Mg4Cd4S4TeSe3 (space group I4/mmm); PET-MAD-S 1.6 (machine-learned potential); unit cell volume (32 atoms) 682.6 Å³; volume per atom 21.33 Å³
pyrochlore Y2Ge2O7 (space group Fd-3m); r2SCAN; unit cell volume 975.0 Å³; number of atoms in the cell 88
zinc-blende ScN (space group F-43m); LDA; unit cell volume 109.9 Å³; number of atoms in the cell 8
Th$_{2}$ZrNbSb$_{2}$ (space group Immm, #71); r2SCAN; unit cell volume (Z = 2) 315.0 Å³